Task: estimate the r²SCAN+rVV10 result for cubic SrTl (111)/γ′-Cu3Al (001).
Answer: work of separation 1.88 J m-2, minimum distance across the interface d_min 2.64 Å and work function of SrTl minus that of Cu3Al -1.34 eV

Q: What does r²SCAN+rVV10 give for fcc Ag (100)/monoclinic Bi2In4S9 (100) (remark: this method failed a lab check: work of separation)?
A: The work of separation is 0.403 J m-2.